First-principles data

crystal & symmetry & method & spin polarisation at Fermi level [%] \\
\hline
orthorhombic K$_2$NiCrSe$_4$ (potassium nickel chromium selenide) & Fddd, #70 & r2SCAN+rVV10 & -100 \\
tetragonal LaY$_2$ZrO (lanthanum yttrium zirconium oxide) & P4/mmm, #123 & DFT-r2SCAN & -9 \\